First-principles data

Within HSE06, HfFe5 [F-43m] is found to have a total magnetic moment per atom of 2.05 μ_B/atom.

Within r2SCAN, niobium aluminum carbide (Nb₂AlC) [R3̄m] ((0001) plane strained biaxially by +3%, remaining dimensions unchanged) is found to have an avg. NN distance r_NN of 2.397 angstrom, a minimum first-shell distance around Nb of 2.204 angstrom and a maximum first-shell Nb–neighbour separation r_max of 2.204 angstrom.

A N_S center in Cu₂Ga₂Se₃S [C2] (optimal growth conditions for forming the defect) was studied in r²SCAN with HSE06 band edges, where its formation energy for E_F in the middle of the band gap equals 1.70 eV.

silver copper tin fluoride (AgCu₂SnF₈) [C2/m] was studied in r²SCAN+U, where its ρλ product along the least favorable axis equals 188 ×10⁻¹⁶ Ω m² and its spin polarization P of the electric current equals -100 %.

Within the study of a defect (r²SCAN+rVV10, against HSE06's band edges), interstitial C in HfSe2 [P-3m1] is found to have a defect formation energy E_f (E_F at midgap, most favorable chemical potentials) of 3.65 eV and a ΔE_f of the interstitial (E_F at mid-gap, μ of the pure element) of 3.65 eV.

Ca₂Mg₃CdNiS₇ [R3m] was studied in HSE06, where its formation energy from the elements equals -1.50 eV per atom.

Ge₃AsP₂ [C2/m] was studied in r²SCAN+rVV10, where its root-mean-square displacement of germanium atoms along a at 298 K equals 0.113 angstrom, its root-mean-square displacement of germanium atoms along b at 298 K equals 0.088 angstrom, its rms thermal displacement of Ge atoms parallel to c at 298 K equals 0.102 angstrom, its root-mean-square displacement of arsenic atoms along a at 298 K equals 0.106 angstrom, its root-mean-square displacement of arsenic atoms along b at 298 K equals 0.092 angstrom and its rms thermal displacement of As atoms parallel to c at 298 K equals 0.116 angstrom.

Within r2SCAN, Al₄N₃P [Cm] (remark: doubtful: the result may have an error that comes from the set-up or the analysis) is found to have a mean first-shell distance ⟨R⟩ for the Al site of 1.971 angstrom.

Within r²SCAN+rVV10, a (010)-oriented surface of scandium gallium aluminum nitride (Sc₂Ga₃AlN₆) [Cmmm] (6.4 Å thick) (remark: doubtful: it includes the strain energy of another functional's geometry) is found to have a surface energy of 1.19 J/m².

Within r2SCAN, calcium lanthanum zirconium oxide (CaLa₂ZrO₆) [R3] (remark: doubtful) is found to have a reciprocal of the direction-averaged inverse hole effective mass of 2.412 mₑ.

intermetallic Sc₃Ni₄Al₂ [C2/m] was studied in r2SCAN, where its elastic stiffness constant C11 equals 110 GPa, its elastic stiffness constant C12 equals 83.9 GPa, its elastic stiffness constant C13 equals 91.8 GPa, its elastic stiffness constant C22 equals 189 GPa, its elastic stiffness constant C23 equals 97.3 GPa and its elastic stiffness constant C33 equals 179 GPa.

Mg₄BeSi₅F₃₀ [R3̄] was studied in r2SCAN, where its mean atomic volume equals 10.7 Å3/atom.

Within r2SCAN, intermetallic Y₂Cu₂Sn₃ [Cmcm] is found to have a formation energy from the elements of -0.54 eV per atom.

Within r2SCAN, strontium manganese rhodium oxide (SrMnRhO₆) [P312] is found to have a nearest-neighbour bond length d(Mn–O) of 1.87 angstrom, a nearest-neighbour bond length d(Rh–O) of 1.92 angstrom and a nearest-neighbour bond length d(Sr–O) of 2.51 angstrom.

Sc₂Hf₄C₃S₃ [C2/c] was studied in r2SCAN, where its mean net atomic charge of Sc from Bader analysis equals 1.68 e, its mean net atomic charge of Hf from Bader analysis equals 1.91 e, its mean net atomic charge of C from Bader analysis equals -2.25 e and its mean net atomic charge of S from Bader analysis equals -1.42 e.

Electron carriers in Sn₂P₂Se₆ [P2₁/c] was studied in r²SCAN + spin-orbit coupling, where its maximum PF/τ at 300 K equals 9.0 ×10¹⁰ W/(m K² s), its maximum PF/τ at 600 K equals 19 ×10¹⁰ W/(m K² s) and its maximum PF/τ at 900 K equals 29 ×10¹⁰ W/(m K² s).

Within PBEsol, intermetallic ScAgZnAl [F4̄3m] (+3% biaxial strain parallel to (001)) is found to have an average v_F of 7.239 10⁵ m/s, a strain energy per atom of 7.731 meV per atom and an average in-plane stress (σ_xx + σ_yy)/2 (tensile > 0) of 2.828 GPa.

calcium manganese zirconium oxide (CaMn₂ZrO₆) [R3] was studied in r²SCAN+U, where its Ca-site V_zz equals 2.54 ×10²¹ V/m², its EFG asymmetry (Ca) equals 0.00, its magnitude of C_Q(Ca) equals 2.50 MHz, its frequency of the uppermost Ca NQR line equals 0.536 MHz, its Zr-site V_zz equals 9.96 ×10²¹ V/m² and its EFG asymmetry (Zr) equals 0.00.

intermetallic MgInAl [C2/m] was studied in r2SCAN, where its CIELAB lightness L* equals 95, its color coordinate a* equals 0.00, its CIE b* equals 0.00 and its CIELAB chroma C* equals 1.

Within r2SCAN, tungsten rhodium antimonide (WRh₆Sb) [P4/mmm] is found to have a 5p orbital population per Sb atom (occupied states) of 3.1 and a barycentre of the filled part of the Sb 5p band referenced to the Fermi energy of -5.14 eV.

A vacancy of Sc next to interstitial H in cubic Sc2O3 [Ia-3] was studied in HSE06 (remark: the host may rearrange around v_Sc–H_i(+2); shallow levels aren't counted), where its highest thermodynamically stable charge state equals 2 e.

CsKGeSeS2 [C2/m] was studied in r²SCAN+rVV10, where its calculated E_g (direct) equals 2.41 eV.

In substituting for Ti in Ba2TiO4 [P21/c] (1 in 4) was studied in HSE06, where its calculated largest gap near E_F equals 2.635 eV, its calculated E_gap (HOMO-LUMO) equals 2.281 eV, its total magnetic moment per cell equals 1 Bohr magnetons and its largest single-site spin moment (m_max) equals 0.553 Bohr magnetons.

CsLi2SeBr [I4mm] was studied in r²SCAN+rVV10, where its formation energy from the elements equals -1.61 eV per atom.